* Na2O (space group Pn-3m): DFT (LDA) cell volume V (Z = 2) 118.9 Å³
* Ni$_{2}$GeSi (space group No. 11): CHGNet 0.3.0 (machine-learned potential) volume of the unit cell (8 atoms) 103.2 Å³
* Pb$_{2}$SeTe (space group No. 123): hybrid DFT (HSE06) volume of the unit cell 128.4 Å³, number of formula units Z 1, volume per atom 32.10 Å³
* fluorite PbF$_{2}$: MS2 conventional cell volume (12 atoms) 203.7 Å³, volume per atom 16.98 Å³
* In$_{2}$S$_{2}$Se (space group No. 71): optB88-vdW unit cell volume (10 atoms) 251.9 Å³
* Ba5Nb4O15 (space group P-3m1): hybrid DFT (HSE06) unit-cell volume 343.4 Å³, number of formula units Z 1
* HgCd$_{3}$SeTe$_{3}$ (space group No. 156): PET-OMat-S (machine-learned potential) unit-cell volume (8 atoms) 278.7 Å³
* La$_{3}$ScO$_{6}$ (space group No. 148): hybrid DFT (HSE06) volume of the conventional unit cell (hexagonal axes) 984.6 Å³, number of atoms in the cell 60
* NaCu$_{2}$SnF$_{8}$ (space group No. 65): r²SCAN+U unit cell volume 318.2 Å³, number of formula units Z 2, volume per atom 13.26 Å³
* Sc$_{3}$Ni$_{2}$ZnAl$_{3}$ (space group No. 189): DFT (r2SCAN) unit cell volume (Z = 1) 146.4 Å³
* Ca$_{2}$Si$_{5}$N$_{8}$ (space group No. 9): DFT (r2SCAN) unit-cell volume 720.6 Å³, number of atoms in the cell 60
* Hf$_{3}$SnO$_{8}$ (space group No. 215): DFT (r2SCAN) unit cell volume (12 atoms) 132.6 Å³
* Ga$_{3}$Sb$_{4}$BN$_{8}$ (space group No. 156): PET-OMat-S (machine-learned potential) cell volume 250.8 Å³, number of formula units Z 1, volume per atom 15.68 Å³
* Nb$_{2}$V$_{5}$CrBeB$_{4}$ (space group No. 124): DFT (r2SCAN) volume of the unit cell (Z = 4) 570.4 Å³
* HfSi$_{2}$GeO$_{8}$ (space group No. 35): PET-OMAD-S (machine-learned potential) unit cell volume (24 atoms) 224.4 Å³, volume per atom 9.348 Å³
* TiSiO$_{4}$ (space group No. 44): TPSS cell volume (24 atoms) 516.3 Å³